monoclinic CdCu₂GeSe₃S [Cm], Sb substituting for Ge (SbGe); r²SCAN with HSE06 band edges; ZPL for capture of a valence-band hole (initial charge state 0): 0.77 eV; relaxation energy for hole capture in charge state 0: 0.17 eV; mean phonon energy E_ph for capture of a hole by the 0 charge state: 22 meV; S (Huang–Rhys, lower bound) for h⁺ capture at q = 0: 7.5; classical barrier for nonradiative hole capture in charge state 0: 0.54 eV; emission peak energy for radiative hole capture in charge state 0: 0.60 eV
monoclinic SnPt₆Ba₂P [C2/m]; DFT (r2SCAN); interband ε_2 averaged over 800–2500 nm: 26